Ba<sub>3</sub>Hf<sub>2</sub>O<sub>7</sub> in I4/mmm (temperature: 300) was studied in Boltzmann equation in PET-MAD, on a structure that the potential relaxed and DFT didn't, where its mean lattice thermal conductivity at 300 K by the Boltzmann equation in a learned potential equals 4.70 W/(m K), its lattice thermal conductivity in its best direction at 300 K by the Boltzmann equation in a learned potential equals 5.57 W/(m K), its lattice thermal conductivity in its worst direction at 300 K by the Boltzmann equation in a learned potential equals 2.95 W/(m K), its ratio of the best direction's lattice thermal conductivity to the worst's at 300 K by the Boltzmann equation in a learned potential equals 1.89, its mean lattice thermal conductivity with one isotope of each element at 300 K by the Boltzmann equation in a learned potential equals 4.71 W/(m K) and its mean width of the phonons, as a share of their frequency, at 300 K by the Boltzmann equation in a learned potential equals 2.42 %.
Cu<sub>13</sub>Mg<sub>3</sub>Co<sub>4</sub>Pt<sub>3</sub>Rh<sub>3</sub>O<sub>26</sub> in R3 (temperature: 300, grain: 50) was studied in Boltzmann equation in PET-MAD, on a structure that the potential relaxed and DFT didn't, where its mean lattice thermal conductivity at 300 K by the Boltzmann equation in a learned potential equals 15.87 W/(m K), its lattice thermal conductivity in its best direction at 300 K by the Boltzmann equation in a learned potential equals 18.08 W/(m K), its lattice thermal conductivity in its worst direction at 300 K by the Boltzmann equation in a learned potential equals 14.76 W/(m K), its ratio of the best direction's lattice thermal conductivity to the worst's at 300 K by the Boltzmann equation in a learned potential equals 1.23, its mean lattice thermal conductivity with one isotope of each element at 300 K by the Boltzmann equation in a learned potential equals 16.15 W/(m K) and its mean width of the phonons, as a share of their frequency, at 300 K by the Boltzmann equation in a learned potential equals 1.28 %.
Within Boltzmann equation in PET-MAD, on a structure that the potential relaxed and DFT didn't, CaPd3O6 in Cmmm (temperature: 300) is found to have a mean lattice thermal conductivity at 300 K by the Boltzmann equation in a learned potential of 30.40 W/(m K), a lattice thermal conductivity in its best direction at 300 K by the Boltzmann equation in a learned potential of 35.41 W/(m K), a lattice thermal conductivity in its worst direction at 300 K by the Boltzmann equation in a learned potential of 24.69 W/(m K), a ratio of the best direction's lattice thermal conductivity to the worst's at 300 K by the Boltzmann equation in a learned potential of 1.43, a mean lattice thermal conductivity with one isotope of each element at 300 K by the Boltzmann equation in a learned potential of 31.58 W/(m K) and a mean width of the phonons, as a share of their frequency, at 300 K by the Boltzmann equation in a learned potential of 0.83 %.
Within Boltzmann equation in PET-MAD, on a structure that the potential relaxed and DFT didn't, ZnBe3Br8 in Cc (temperature: 300) is found to have a mean lattice thermal conductivity at 300 K by the Boltzmann equation in a learned potential of 0.38 W/(m K), a lattice thermal conductivity in its best direction at 300 K by the Boltzmann equation in a learned potential of 0.43 W/(m K), a lattice thermal conductivity in its worst direction at 300 K by the Boltzmann equation in a learned potential of 0.34 W/(m K), a ratio of the best direction's lattice thermal conductivity to the worst's at 300 K by the Boltzmann equation in a learned potential of 1.27, a mean lattice thermal conductivity with one isotope of each element at 300 K by the Boltzmann equation in a learned potential of 0.38 W/(m K) and a mean width of the phonons, as a share of their frequency, at 300 K by the Boltzmann equation in a learned potential of 2.90 %.
Within Boltzmann equation in PET-MAD, on a structure that the potential relaxed and DFT didn't, lead molybdate (PbMoO<sub>4</sub>) in P2<sub>1</sub>/c (temperature: 300) is found to have a mean lattice thermal conductivity at 300 K by the Boltzmann equation in a learned potential of 0.64 W/(m K), a lattice thermal conductivity in its best direction at 300 K by the Boltzmann equation in a learned potential of 0.78 W/(m K), a lattice thermal conductivity in its worst direction at 300 K by the Boltzmann equation in a learned potential of 0.47 W/(m K), a ratio of the best direction's lattice thermal conductivity to the worst's at 300 K by the Boltzmann equation in a learned potential of 1.66, a mean lattice thermal conductivity with one isotope of each element at 300 K by the Boltzmann equation in a learned potential of 0.64 W/(m K) and a mean width of the phonons, as a share of their frequency, at 300 K by the Boltzmann equation in a learned potential of 7.91 %. In the lab, PbMoO4 (I41/a) shows a thermal conductivity of 1.5 W/(m K) (same along a and c).
Sr<sub>2</sub>Al<sub>2</sub>SnGeB<sub>2</sub>O<sub>12</sub> in P-3 (temperature: 300) was studied in Boltzmann equation in PET-MAD, on a structure that the potential relaxed and DFT didn't, where its mean lattice thermal conductivity at 300 K by the Boltzmann equation in a learned potential equals 4.48 W/(m K), its lattice thermal conductivity in its best direction at 300 K by the Boltzmann equation in a learned potential equals 5.47 W/(m K), its lattice thermal conductivity in its worst direction at 300 K by the Boltzmann equation in a learned potential equals 2.50 W/(m K), its ratio of the best direction's lattice thermal conductivity to the worst's at 300 K by the Boltzmann equation in a learned potential equals 2.19, its mean lattice thermal conductivity with one isotope of each element at 300 K by the Boltzmann equation in a learned potential equals 4.53 W/(m K) and its mean width of the phonons, as a share of their frequency, at 300 K by the Boltzmann equation in a learned potential equals 1.74 %.
Within Boltzmann equation in PET-OMat, on a structure that the potential relaxed and DFT didn't, MnMg2C3N6 in P-3m1 (temperature: 300) is found to have a mean lattice thermal conductivity at 300 K by the Boltzmann equation in a learned potential of 8.41 W/(m K), a lattice thermal conductivity in its best direction at 300 K by the Boltzmann equation in a learned potential of 9.28 W/(m K), a lattice thermal conductivity in its worst direction at 300 K by the Boltzmann equation in a learned potential of 6.65 W/(m K), a ratio of the best direction's lattice thermal conductivity to the worst's at 300 K by the Boltzmann equation in a learned potential of 1.40, a mean lattice thermal conductivity with one isotope of each element at 300 K by the Boltzmann equation in a learned potential of 8.50 W/(m K) and a mean width of the phonons, as a share of their frequency, at 300 K by the Boltzmann equation in a learned potential of 2.50 %.